Calculated properties

According to r²SCAN, Y3RhAg2In3 (P-62m) has an occupation n_5s per In atom of 1.2, a centre of gravity of the occupied In 5s states with respect to the Fermi energy of -5.83 eV, an occupation n_5p per In atom of 2.4 and a centre of gravity of the occupied In 5p states with respect to the Fermi energy of -2.30 eV.

At the r²SCAN level, LaPd2Sn2 (P4/nmm) shows an occupation n_5s per Sn atom of 1.4, a centre of gravity of the occupied Sn 5s states with respect to the Fermi energy of -7.67 eV, an occupation n_5p per Sn atom of 2.7 and a centre of gravity of the occupied Sn 5p states with respect to the Fermi energy of -2.84 eV.